First-principles data

| Formula | Space group | Case | Theory | Remark | Result |
|---|---|---|---|---|---|
| Sr5Ge2N6 | C2/c | vanadium atom occupying a Ge lattice site | r2SCAN with HSE06 band edges | further charges may be stable | transition level above valence band (+1/0) 2.22 eV |
| orthorhombic Ba5Sb4(201)/monoclinic La2SiO5(010) | - | - | r2SCAN+rVV10 | - | work of separation 1.04 J/m²; shortest distance across 2.57 Å; interface dipole -0.333 eV |
| ReO2F3 | P2_1/c | CB electrons | r2SCAN+SOC | The electrons are so heavy that they may hop rather than move in bands, which the calculation assumes | highest power factor over relaxation time (900 K) 2.7 ×10¹⁰ W/(m K² s) |
| Pt10YBa | Pmmm | - | r2SCAN | - | volume 18.7 Å³/atom |
| Mn2Cu2O7 | Fdd2 | - | r2SCAN+U | - | site moments (Cu) -0.66 μB; site moments (Mn) 1.55 μB |
| Pt13Pd2 | P-1 | - | optB88-vdW | doubtful: it includes the strain energy of another functional's geometry | energy of formation 0.00 eV/atom |
| AgSiF6 | P-1 | - | r2SCAN | - | energy of formation -2.61 eV/atom |
| Ba4NpZr3O12 | Im-3m | - | r2SCAN+U | - | sizes of spin moments (with spin-orbit coupling, Np) 2.42 μB |